Computed values

Q: What does GGA-PBEsol give for PbBe7S5Se3 [#156]?
A: The E_form is -0.83 eV atom⁻¹.

Q: What does GGA-PBEsol give for Rh5Ge3 [#55]?
A: The E_form is -0.50 eV atom⁻¹.

When Ca3N2 (Ia-3) is measured, the formation enthalpy is -439.3 kJ/mol, or -0.9106 eV/atom (single crystal, 298 K).
Q: What does r²SCAN give for α-Ca3N2?
A: The E_form is -0.95 eV atom⁻¹.

Q: What does PET-OMat-S+D3(BJ) (machine-learned potential) give for InGa3TeSeS2 [#8]?
A: The E_form is -0.51 eV atom⁻¹.

Q: What does r2SCAN+rVV10 give for Th6IrCl15 [#229]?
A: The E_form is -2.31 eV atom⁻¹.

Task: estimate the BEEF-vdW result for Sr2Ag [#12] (remark: doubtful: it includes the strain energy of another functional's geometry).
Answer: E_form -0.21 eV atom⁻¹

Task: estimate the r²SCAN result for Nb2MoIn [P4/mmm].
Answer: E_form -0.05 eV atom⁻¹

Q: What does GGA-PBEsol give for VIr4Co3 [#139]?
A: The E_form is -0.18 eV atom⁻¹.

Q: What does optB88-vdW give for HfW2N3 [#155] (remark: doubtful: it includes the strain energy of another functional's geometry)?
A: The E_form is -0.89 eV atom⁻¹.

Task: estimate the RPBE result for ZrB12 [#225].
Answer: E_form -0.21 eV atom⁻¹

Task: estimate the BEEF-vdW result for CaMn2O4 [#57].
Answer: E_form -2.21 eV atom⁻¹

Q: What does r²SCAN give for BaCaAgF7 [P21/c]?
A: The E_form is -2.99 eV atom⁻¹.

Task: estimate the r²SCAN result for La2Te [#62].
Answer: E_form -1.10 eV atom⁻¹

Q: What does r²SCAN give for Zn2Ru2O5 [#36]?
A: The E_form is -1.04 eV atom⁻¹.

Task: estimate the r²SCAN result for IrO2F [#9].
Answer: E_form -1.02 eV atom⁻¹

Task: estimate the r²SCAN result for Ru2AlSn [P4/mmm].
Answer: E_form -0.40 eV atom⁻¹